Simulation summary

spinel cadmium indate / SevenNet-l3i5 (machine-learned potential) / cell volume V (Z = 8) 810.9 Å³ / volume per atom 14.48 Å³
Y₄Au₂ZnGa (space group R3̄m) / HSE06 / volume of the unit cell (hexagonal axes, Z = 3) 559.4 Å³ / volume per atom 23.31 Å³
Ge2InSbTe5 (space group P-3m1) / rev-vdW-DF2 / cell volume (18 atoms) 538.1 Å³
KY₃F₁₀ (space group Fm3̄m) / r2SCAN / unit cell volume (Z = 8) 1537 Å³
calcium magnesium silicide (CaMgSi) (space group Pnma) / optB88-vdW / cell volume V (12 atoms) 271.2 Å³ / volume per atom 22.60 Å³
K₂NaVCl₆ (space group Fm3̄m) / r2SCAN+U+rVV10 / volume of the unit cell 1010 Å³ / number of atoms in the cell 40
Li₄Sc₅Pd₄ (space group I4/mmm) / PBE / unit cell volume (26 atoms) 500.2 Å³ / volume per atom 19.24 Å³
Tl₂SiSe₃ (space group P1̄) / r2SCAN+rVV10 / unit-cell volume 343.6 Å³ / number of formula units Z 2
In3P2As (space group P3m1) / MACE-MPA-0 (machine-learned potential) / cell volume (Z = 1) 165.8 Å³ / volume per atom 27.63 Å³
B1 magnesium sulfide / r2SCAN-L / volume of the conventional unit cell 138.3 Å³ / number of atoms in the cell 8
Li₃CuW₂O₈ (space group R3̄m) / r2SCAN / conventional cell volume (hexagonal axes) 460.3 Å³ / number of atoms in the cell 42
Hf₂SO (space group P6̄m2) / PBE / unit cell volume 58.10 Å³ / number of formula units Z 1
HfZr₄In (space group P2/m) / r2SCAN / cell volume (Z = 1) 135.6 Å³ / volume per atom 22.60 Å³
trirutile cobalt tantalate / revPBE / volume of the conventional unit cell (18 atoms) 214.4 Å³
TiNbTc₂ (space group Fm3̄m) / r2SCAN+rVV10 / unit cell volume 244.3 Å³ / number of atoms in the cell 16
Na2CdSnS4 (space group C2) / rev-vdW-DF2 / unit-cell volume 426.9 Å³ / number of formula units Z 2
KBe2Sb2 (space group I4/mmm) / r2SCAN+rVV10 / unit cell volume (Z = 2) 234.3 Å³
Th2OsSb (space group P21/m) / r2SCAN+rVV10 / cell volume V (8 atoms) 216.2 Å³
AlPSe₂S₂ (space group P222) / r2SCAN+rVV10 / conventional cell volume 324.6 Å³ / number of atoms in the cell 12
hexagonal antiperovskite Ba₃SbN / r2SCAN / volume of the unit cell 333.5 Å³ / number of atoms in the cell 10 / volume per atom 33.35 Å³
Na4AlNH4 (space group P3m1) / r2SCAN+rVV10 / unit cell volume (Z = 8) 981.6 Å³
NbOI2 (space group C2/m) / rev-vdW-DF2 / cell volume 431.5 Å³ / number of formula units Z 4 / volume per atom 26.97 Å³
Sr2Ag2O3 (space group I4/mmm) / r2SCAN / unit cell volume (Z = 2) 255.2 Å³
Sr4Mn3ReSi4 (space group I-42m) / N12 / cell volume 545.9 Å³ / number of atoms in the cell 24 / volume per atom 22.75 Å³
MgAgCu (space group Imma) / EAM (force field) / unit-cell volume (Z = 4) 209.7 Å³
tetragonal BaNi₂As₂ (space group I4/mmm) / SevenNet-0 (machine-learned potential) / unit cell volume (10 atoms) 203.9 Å³
Ba₂PdZn (space group R3m) / r2SCAN+rVV10 / cell volume V (hexagonal axes, 12 atoms) 444.7 Å³
L12 Pd3Fe (space group Pm-3m) / PBE / unit cell volume 58.78 Å³ / number of atoms in the cell 4
CuBrCl (space group Cmc2₁) / r2SCAN+rVV10 / unit-cell volume 277.9 Å³ / number of formula units Z 4 / volume per atom 23.16 Å³
orthorhombic antimony triselenide (space group Pnma) / r2SCAN+rVV10 / volume of the conventional unit cell 596.4 Å³ / number of atoms in the cell 20
LuTl₃ (space group Pm3̄m) / PBEsol / volume of the unit cell (Z = 1) 100.1 Å³
CuPt-ordered Ga₂PAs / PBEsol / unit cell volume (hexagonal axes) 256.1 Å³ / number of formula units Z 3 / volume per atom 21.34 Å³